| Crystal | Symmetry | Theory | CO adsorption energy using the regularized-restored SCAN (r²SCAN) functional [eV] |
|---|---|---|---|
| (311̄) Ti₂Hf₂N₃ surface | C2/m | r²SCAN | -2.44 |